{"formula": "Mo7SiS16", "sg": "Cm", "case": "temperature: 300", "xc": "self-consistent phonons (a learned potential corrected by r2SCAN+D4, on DFT's structure as the potential relaxed it when warm)", "lowest static optical phonon frequency at Γ (SCPH, r²SCAN-corrected potential, 300 K) [cm-1]": 99, "SCPH anharmonicity parameter σ at T = 300 K with quantum nuclear motion, using an interatomic potential corrected to the r2SCAN level": 0.16, "V(300 K) from SCPH with an ML potential corrected to r²SCAN [Å³ per atom]": 18.29, "vibrational contribution to the free energy at 300 K by SCPH with an interatomic potential corrected to the r2SCAN level [meV per atom]": 22.6}